HSE06 predicts that a (11-20)-oriented film of In<sub>4</sub>P<sub>3</sub>As (thickness ≈ 10 Å, indexed as {110} in the underlying cubic cell) has an ionization potential of 5.51 eV.

r2SCAN gives MoPdAu [I4mm, #107] a (ρλ)_max (worst transport axis) of 10.1 ×10⁻¹⁶ Ω m².

r2SCAN gives Au<sub>4</sub>In [C2/m, #12] a CIE 1976 lightness of 89, a colour parameter a* of -1, a CIELAB b* of 10 and a chroma C* of 10.

r²SCAN+rVV10 predicts that double-layer Co(OH)<sub>2</sub> has a W<sub>sep</sub> of 0.626 J/m², an interlayer shear stiffness of 76.7 GPa/nm and a z<sub>min</sub>(upper-layer nuclei) − z<sub>max</sub>(lower-layer nuclei) of 0.523 Å.

r2SCAN gives YCo6Sn6 [P6/mmm] an electron occupation of the 4d subshell per yttrium atom of 2.5, an occupied Y 4d band center relative to the Fermi level of -3.18 eV, an electron occupation of the 3d subshell per cobalt atom of 7.9, an occupied Co 3d band center relative to the Fermi level of -2.23 eV, an electron occupation of the 5s subshell per tin atom of 1.4 and an occupied Sn 5s band center relative to the Fermi level of -8.10 eV.

r²SCAN + SOC predicts that electrons in CuZn2GaTe4 [I-42m] (remark: The undoped crystal's own electrons and holes change the coefficient by 10 μV/K or more up to 10¹⁸ per cm³ at 900 K, and the second set's often at heavier doping and lower temperature too. Those values hang on the gap, and on giving electrons and holes the same relaxation time. r2SCAN usually makes a gap too narrow. HSE06 gives these bands a gap of 1.54 eV) has a Seebeck coefficient S at room temperature and doping concentration 1e+18 cm⁻³ of -393 uV/K, a Seebeck coefficient S at room temperature and doping concentration 1e+19 cm⁻³ of -206 uV/K, a Seebeck coefficient S at room temperature and doping concentration 1e+20 cm⁻³ of -74 uV/K and a Seebeck coefficient S at room temperature and doping concentration 1e+21 cm⁻³ of -35 uV/K.

r2SCAN predicts that LaPtAl4Ge2 [R-3m] has an E<sub>form</sub> of -0.77 eV/atom.

HSE06 predicts that C<sub>11</sub>H<sub>17</sub>N<sub>5</sub>O [P-1, #2] has a calculated band gap E<sub>g</sub> of 6.25 eV.